Q: What does DFT (r2SCAN) give for triclinic ordered CuZn0.5Cd0.5GaS3 (P1) ((001) in-plane biaxial strain of +2.4%)?
A: The V/N is 20.4 Å³ per atom.

Task: estimate the DFT (r2SCAN) result for hexagonal Ca2NiAl3 intermetallic (P63/mmc).
Answer: shear modulus 47.1 GPa, Young's modulus E 115 GPa, ν 0.22, crystallographic density D_x 3.14 g/cc, bulk modulus 68.9 GPa and universal elastic anisotropy (A_U) 0.04

Task: estimate the PBE+U result for zircon-type YCrO4.
Answer: Cr spin moment 0.81 μB

Q: What does DFT (r2SCAN) give for hexagonal scandium zirconium manganese arsenide Sc3Zr3MnAs2 (P-62m)?
A: The magnitude of the Zr quadrupole coupling constant is 12.0 MHz, the max. NQR freq. (Zr) is 3.60 MHz, the principal EFG component V_zz at the Mn site is -1.09 ×10²¹ V/m², the EFG asymmetry (Mn) is 0.16, the magnitude of the Mn quadrupole coupling constant is 8.67 MHz and the max. NQR freq. (Mn) is 2.59 MHz.

Q: What does DFT (r2SCAN) give for monoclinic Sr2Ag7Al3 intermetallic (P2/m)?
A: The elastic tensor component C46 is 1.6 GPa.

Q: What does hybrid DFT (HSE06) give for monoclinic Mn6Bi3SeS2 (C2/m)?
A: The calculated E_gap is 0.00 eV.

Task: estimate the DFT (r2SCAN) result for monoclinic strontium titanium oxide SrTi2O5 (C2).
Answer: E above hull 11 meV/atom, energy of cohesion 6.57 eV per atom and crystallographic density D_x 4.47 g/cc

Task: estimate the HSE06 with spin–orbit coupling result for p-type transport in tetragonal CsSbClF3 (I-42m).
Answer: 900 K Seebeck coefficient when doped to 1e+18 carriers per cubic centimeter 691 μV K⁻¹, 900 K Seebeck coefficient when doped to 1e+19 carriers per cubic centimeter 492 μV K⁻¹, 900 K Seebeck coefficient when doped to 1e+20 carriers per cubic centimeter 292 μV K⁻¹ and 900 K Seebeck coefficient when doped to 1e+21 carriers per cubic centimeter 78 μV K⁻¹

Q: What does r2SCAN+rVV10 shifted to the HSE06 gap give for RbK2LaCl6 (R3)?
A: The refractive index for 589 nm light polarised normal to the c axis is 1.58 and the refractive index along the c axis at 589 nm is 1.57.

Q: What does hybrid DFT (HSE06) give for Na2O (R-3m)?
A: The calculated E_gap is 2.23 eV.

Task: estimate the r2SCAN+U result for cubic barium yttrium iron oxide Ba2YFeO6 (Fm-3m) (for T = 600 K).
Answer: frequency at which the normalised accumulated lattice thermal conductivity reaches 50% 71 cm-1 and frequency at which the normalised accumulated lattice thermal conductivity reaches 90% 226 cm-1

Q: What does DFT (r2SCAN) give for triclinic Nd2MoTe4O14 (P-1)?
A: The mean net atomic charge of Nd from Bader analysis is 2.32 e, the mean net atomic charge of Mo from Bader analysis is 2.70 e, the mean net atomic charge of Te from Bader analysis is 2.41 e and the mean net atomic charge of O from Bader analysis is -1.21 e.

Task: estimate the DFT (r2SCAN) result for monoclinic Mo2Ni3Pt4 intermetallic (C2/m).
Answer: elastic tensor component C11 413 GPa, elastic tensor component C12 224 GPa, elastic tensor component C13 173 GPa, elastic tensor component C22 374 GPa, elastic tensor component C23 226 GPa and elastic tensor component C33 417 GPa

Q: What does WC give for Mg2BN2Cl (C2/c)?
A: The harmonic average of the effective mass of holes over crystal directions is 1.835 m0.

Q: What does PBEsol with spin–orbit coupling give for hexagonal Zr5GeSb3 (P63/mcm)?
A: The Drude plasma frequency in the a direction is 2.3 eV and the plasma energy along the c axis is 3.0 eV.

Task: estimate the DFT (r2SCAN) result for La2CoNi2 (Immm).
Answer: V/N 19.7 Å³ per atom